r2SCAN predicts that ZrFeIr4Zn2 (P4/mmm, No. 123) has a unit cell volume (Z = 1) of 116.2 Å³ and a volume per atom of 14.53 Å³.

r2SCAN predicts that CsSc2ThAsTe3 (R3m, No. 160) has a volume of the conventional unit cell (hexagonal axes) of 743.0 Å³ and a number of formula units Z of 3.